Calculated properties

Within spin-polarised G₀W₀@HSE06, NiMg3O4 [#166] (start: HSE06) is found to have an energy of the lowest unoccupied d state relative to the CBM (G0W0 on HSE06) of 0.30 eV.